YBiOSe$_{2}$ [#129] by r2SCAN+rVV10 shifted to the HSE06 gap => refractive index at long wavelengths 3.80, electronic permittivity 14.4, refractive index at 589 nm 4.23, birefringence at long wavelengths 1.231, birefringence at 589 nm 1.389, onset of direct absorption at 1 per μm 1.04 eV